Calculated properties

[DFT-r2SCAN] Sr₃ZnTc₂O₉ [P-3m1]: net magnetic moment = 0.00 μB/atom
[DFT-r2SCAN] antiperovskite Er₃InN: mean interband ε2 from 800 to 2500 nm = 3.1
[DFT-r2SCAN] Ca3Cu2Zn2P4 [P-3m1]: mean electronic permittivity = 10.60
[DFT-r2SCAN] Sc₄AlP₅ [I4/m]: net magnetic moment = 0.00 μB/atom
[DFT-r2SCAN] Nb₂TiMo [C2/m]: calculated band gap = 0.00 eV
[rSCAN] HfAlSi [P3212]: density of states within about 0.2 eV of the Fermi level = 0.679 states/eV per atom
[DFT-r2SCAN] ThMg₃Rh₄ [R-3m]: resistivity times mean free path along worst axis = 41.8 ×10⁻¹⁶ Ω m²
[DFT-r2SCAN] BaPd4P2 [Cmmm]: mean interband ε2 from 800 to 2500 nm = 25